{"formula": "HfZr2N4", "sg": "I-42d", "xc": "r2SCAN", "unit cell volume (Z = 4) [Å³]": 308.0}
{"formula": "Mg5Zn2O7", "sg": "R-3m", "xc": "CHGNet 0.3.0 (machine-learned potential)", "volume of the conventional unit cell (hexagonal axes) [Å³]": 411.3, "number of formula units Z": 3}
{"formula": "TiF4", "sg": "I4/mmm", "xc": "r2SCAN", "unit cell volume (Z = 2) [Å³]": 121.8, "volume per atom [Å³]": 12.18}
{"formula": "tetragonal AgGaS2", "xc": "PET-OMAD-S (machine-learned potential)", "unit cell volume (16 atoms) [Å³]": 335.3}